DFT results

| Compound | Space group | System | Method | Remark | Result |
|---|---|---|---|---|---|
| Ga2Nb2Ta | P4/mbm | - | r2SCAN meta-GGA | - | mean interband ε″ (800–2500 nm) 31 |
| AuTi on a SiO2 substrate | - | - | r2SCAN meta-GGA | a learned potential made the glass | Φm,eff 4.129 eV; workfunction of the detached gate metal 4.070 eV; unrelaxed work of separation 0.934 J m⁻² |
| Si2N2O (110)/IrF3 (01-12) junction | - | - | r2SCAN+rVV10 | - | separation work 2.15 J m⁻²; smallest cross-interface atomic separation 1.79 angstrom; dipole potential step across the interface -1.28 eV |
| Li2V3O6 | P1 | - | HSE06 hybrid DFT | - | calculated band gap Eg 2.1 eV |
| Nb2Sr2O7 | Cmcm | - | r2SCANh | - | net magnetization 0.0 μB/atom |
| tantalite (Ta2FeO6) | - | - | r2SCAN+U | - | iron 3d occupation number per atom 6.1; occupied Fe 3d band centre relative to the VBM -3.35 eV; tantalum 5d occupation number per atom 2.3; occupied Ta 5d band centre relative to the VBM -5.63 eV; oxygen 2p occupation number per atom 4.9; occupied O 2p band centre relative to the VBM -4.45 eV |
| Nb5Ge3C | P63/mcm | - | r2SCAN meta-GGA | - | minimum Nb–C interatomic distance 2.22 angstrom; minimum Nb–Ge interatomic distance 2.68 angstrom |
| Bi12SiO20 | I23 | substitutional Al on the Si site, in the growth that favours it most | r2SCAN with HSE06 band edges | - | defect formation energy with EF halfway between the VBM and CBM 0.02 eV |